Computed values

Crystal & Symmetry & Case & Method & Remark & Result \\
\hline
SrSc₂F₈ & C2/m, monoclinic & Fᵢ defect & HSE06 & - & (+1/0) thermodynamic transition level above the valence band edge 0.80 eV; (+1/0) thermodynamic transition level below the conduction band edge 7.30 eV; (0/-1) thermodynamic transition level above the valence band edge 2.01 eV; (0/-1) thermodynamic transition level below the conduction band edge 6.09 eV \\
3R β-CuSCN & - & Sᵢ defect & HSE06 & - & (0/-1) thermodynamic transition level above the valence band edge 1.59 eV; (0/-1) thermodynamic transition level below the conduction band edge 1.83 eV; (-1/-2) thermodynamic transition level above the valence band edge 2.11 eV; (-1/-2) thermodynamic transition level below the conduction band edge 1.31 eV \\
Mg₂CdTe₃ & Cc, monoclinic & Cd_Te defect, site 4a at 0.37 0.09 0.12 & DD-RSH-CAM & - & (+2/+1) thermodynamic transition level above the valence band edge 1.70 eV; (+2/+1) thermodynamic transition level below the conduction band edge 1.60 eV; (+1/0) thermodynamic transition level above the valence band edge 1.78 eV; (+1/0) thermodynamic transition level below the conduction band edge 1.52 eV; (0/-1) thermodynamic transition level above the valence band edge 2.64 eV; (0/-1) thermodynamic transition level below the conduction band edge 0.66 eV \\
wurtzite AlN & P6₃mc, hexagonal & Nᵢ-Nᵢ associate & PBE0 & - & (+2/+1) thermodynamic transition level above the valence band edge 2.44 eV; (+1/0) thermodynamic transition level above the valence band edge 3.07 eV; (0/-1) thermodynamic transition level above the valence band edge 3.79 eV; (-1/-2) thermodynamic transition level above the valence band edge 3.83 eV \\
HgP₂ & Pna2₁, orthorhombic & S_P defect, site 4a at 0.01 0.73 0.15 & HSE06 & - & (+1/-1) thermodynamic transition level above the valence band edge 1.50 eV; (+1/-1) thermodynamic transition level below the conduction band edge 0.42 eV \\
Mg₂HfO₄ & C2/m, monoclinic & F_O defect, site 4i at 0.16 0 0.32 & r2SCAN with HSE06 band edges & further charges may be stable & (+1/0) thermodynamic transition level above the valence band edge 4.85 eV; (+1/0) thermodynamic transition level below the conduction band edge 0.63 eV \\
Y₂ScInS₆ & R3, rhombohedral & In_Y defect, site 3a at 0 0 0.5 & r2SCAN with HSE06 band edges & - & (+2/0) thermodynamic transition level above the valence band edge 0.38 eV; (+2/0) thermodynamic transition level below the conduction band edge 2.27 eV \\
BiCuOSe & P4/nmm, tetragonal & F_O defect & r2SCAN with HSE06 band edges & - & (+1/0) thermodynamic transition level above the valence band edge 1.13 eV; (+1/0) thermodynamic transition level below the conduction band edge 0.00 eV \\
beta-Ga₂O₃ & C2/m, monoclinic & Be_Ga-Al_Ga associate & HSE06 & - & (+1/0) thermodynamic transition level above the valence band edge 0.57 eV; (+1/0) thermodynamic transition level below the conduction band edge 3.61 eV; (0/-1) thermodynamic transition level above the valence band edge 1.21 eV; (0/-1) thermodynamic transition level below the conduction band edge 2.97 eV \\
wurtzite GaN & - & Li_Ga-Al_Ga associate & r²SCAN & - & (+1/0) thermodynamic transition level above the valence band edge -0.18 eV; (0/-1) thermodynamic transition level above the valence band edge 0.25 eV; (-1/-2) thermodynamic transition level above the valence band edge 0.71 eV \\
α-quartz SiO2 & P3221 & Zr on Si's site next to interstitial Cu & r²SCAN & the host may rearrange around Zr_Si–Cu_i(-1) & (+1/-1) thermodynamic transition level above the valence band edge 4.64 eV \\
YSiSe3 & P21/c & Si vacancy & r2SCAN with HSE06 band edges & further charges may be stable & (+1/0) thermodynamic transition level above the valence band edge 0.36 eV; (+1/0) thermodynamic transition level below the conduction band edge 2.36 eV; (0/-2) thermodynamic transition level above the valence band edge 1.09 eV; (0/-2) thermodynamic transition level below the conduction band edge 1.63 eV; (-2/-3) thermodynamic transition level above the valence band edge 2.35 eV; (-2/-3) thermodynamic transition level below the conduction band edge 0.37 eV \\
AgCuGa₂O₄ & P6̄m2, hexagonal & Oᵢ defect & r2SCAN with HSE06 band edges & - & (+1/0) thermodynamic transition level above the valence band edge 0.73 eV; (+1/0) thermodynamic transition level below the conduction band edge 0.92 eV \\
a-O-Al (40 at.% Al, balance O) & - & Ge_Al defect, mean over sites & r²SCAN & the same calculation in HSE06 failed its lab check; a learned potential made the glass & (+1/0) thermodynamic transition level above the valence band edge 2.91 eV; (0/-1) thermodynamic transition level above the valence band edge 2.20 eV; (+1/-1) thermodynamic transition level above the valence band edge 2.55 eV \\
NaZnP & P4/nmm, tetragonal & C_P defect & HSE06 & - & (0/-1) thermodynamic transition level above the valence band edge 0.35 eV; (0/-1) thermodynamic transition level below the conduction band edge 1.42 eV \\
chalcopyrite ZnGeP₂ & I4̄2d, tetragonal & Ge_Zn defect & HSE06 & - & (+2/+1) thermodynamic transition level above the valence band edge 1.19 eV; (+2/+1) thermodynamic transition level below the conduction band edge 0.70 eV; (+1/0) thermodynamic transition level above the valence band edge 1.43 eV; (+1/0) thermodynamic transition level below the conduction band edge 0.46 eV \\
tetragonal ZrO₂ & - & Ruᵢ defect & r2SCAN with HSE06 band edges & further charges may be stable & (+4/+3) thermodynamic transition level above the valence band edge 1.70 eV; (+4/+3) thermodynamic transition level below the conduction band edge 4.01 eV; (+3/+2) thermodynamic transition level above the valence band edge 2.27 eV; (+3/+2) thermodynamic transition level below the conduction band edge 3.44 eV; (+2/0) thermodynamic transition level above the valence band edge 4.28 eV; (+2/0) thermodynamic transition level below the conduction band edge 1.42 eV \\
HgCd₂S₃ & Cc, monoclinic & Li_Cd defect, site 4a at 0.5 0.08 0.5 & HSE06 & - & (+1/-1) thermodynamic transition level above the valence band edge 0.30 eV; (+1/-1) thermodynamic transition level below the conduction band edge 1.22 eV \\
ZnGaON & Pca2₁, orthorhombic & N_O defect & HSE06 & further charges may be stable & (0/-1) thermodynamic transition level above the valence band edge 0.86 eV; (0/-1) thermodynamic transition level below the conduction band edge 1.82 eV \\
ordered Cd₀.₂₅Zn₀.₇₅Te & P4̄3m, cubic & Te_Cd defect & r2SCAN+rVV10 with HSE06 band edges & further charges may be stable & (+2/+1) thermodynamic transition level above the valence band edge 0.27 eV; (+2/+1) thermodynamic transition level below the conduction band edge 1.77 eV; (+1/0) thermodynamic transition level above the valence band edge 0.56 eV; (+1/0) thermodynamic transition level below the conduction band edge 1.48 eV; (0/-2) thermodynamic transition level above the valence band edge 1.43 eV; (0/-2) thermodynamic transition level below the conduction band edge 0.61 eV \\
WMoS4 & P-3m1 & S vacancy, site 2d at 1/3 2/3 0.44 & r2SCAN+rVV10 with HSE06 band edges & - & (0/-1) thermodynamic transition level above the valence band edge 0.91 eV; (0/-1) thermodynamic transition level below the conduction band edge 0.44 eV; (-1/-2) thermodynamic transition level above the valence band edge 1.07 eV; (-1/-2) thermodynamic transition level below the conduction band edge 0.28 eV \\
monoclinic HfO₂ & P2₁/c, monoclinic & Oᵢ-Zr_Hf associate & HSE06 & - & (+2/0) thermodynamic transition level above the valence band edge 0.89 eV; (+2/0) thermodynamic transition level below the conduction band edge 4.79 eV; (0/-2) thermodynamic transition level above the valence band edge 2.47 eV; (0/-2) thermodynamic transition level below the conduction band edge 3.21 eV \\
Cs₂LiScCl₆ & R3̄m, rhombohedral & Hᵢ defect & HSE06 & - & (+1/-1) thermodynamic transition level above the valence band edge 3.90 eV; (+1/-1) thermodynamic transition level below the conduction band edge 1.52 eV \\
Zn3(AsO4)2 & P21/c & Mo on As's site & HSE06 & - & (+1/0) thermodynamic transition level above the valence band edge 3.66 eV; (+1/0) thermodynamic transition level below the conduction band edge 0.72 eV; (0/-1) thermodynamic transition level above the valence band edge 3.94 eV; (0/-1) thermodynamic transition level below the conduction band edge 0.44 eV \\
diamond cubic Si & Fd3̄m, cubic & Oᵢ-Nᵢ associate & r²SCAN & - & (+1/-1) thermodynamic transition level above the valence band edge 0.76 eV \\
Ca₃WO₆ & R3̄, rhombohedral & Caᵢ defect & r2SCAN with HSE06 band edges & further charges may be stable & (+2/+1) thermodynamic transition level above the valence band edge 3.73 eV; (+2/+1) thermodynamic transition level below the conduction band edge 1.14 eV \\
hexagonal La₂O₃ & P3̄m1, trigonal & Fᵢ defect & HSE06 & further charges may be stable & (+2/+1) thermodynamic transition level above the valence band edge 0.63 eV; (+2/+1) thermodynamic transition level below the conduction band edge 4.65 eV; (+1/-1) thermodynamic transition level above the valence band edge 1.50 eV; (+1/-1) thermodynamic transition level below the conduction band edge 3.78 eV \\
Sr₆ScAl(BO₃)₆ & R3̄, rhombohedral & N_O defect, site 18f at 0.03 0.88 0.14 & HSE06 & - & (+1/0) thermodynamic transition level above the valence band edge 0.90 eV; (+1/0) thermodynamic transition level below the conduction band edge 5.99 eV; (0/-1) thermodynamic transition level above the valence band edge 2.74 eV; (0/-1) thermodynamic transition level below the conduction band edge 4.15 eV \\
Ag₂MgGeO₄ & I4̄, tetragonal & F_O defect & HSE06 & - & (+1/0) thermodynamic transition level above the valence band edge 1.93 eV; (+1/0) thermodynamic transition level below the conduction band edge 0.05 eV \\
chalcopyrite AgInTe₂ & - & V_Ag defect & r2SCAN+rVV10 with HSE06 band edges & - & (0/-1) thermodynamic transition level above the valence band edge 0.03 eV; (0/-1) thermodynamic transition level below the conduction band edge 0.96 eV \\
Y₃TaO₇ & C222₁, orthorhombic & Ta_Y defect, site 8c at 0.23 0.27 0.26 & DD-RSH-CAM & - & (-2/-3) thermodynamic transition level above the valence band edge 5.18 eV; (-2/-3) thermodynamic transition level below the conduction band edge 1.33 eV; (-3/-4) thermodynamic transition level above the valence band edge 5.23 eV; (-3/-4) thermodynamic transition level below the conduction band edge 1.27 eV \\
BeZnSi₂As₄ & I4̄, tetragonal & Si_Be defect & HSE06 & further charges may be stable & (+2/+1) thermodynamic transition level above the valence band edge 1.21 eV; (+2/+1) thermodynamic transition level below the conduction band edge 0.55 eV; (+1/0) thermodynamic transition level above the valence band edge 1.42 eV; (+1/0) thermodynamic transition level below the conduction band edge 0.34 eV \\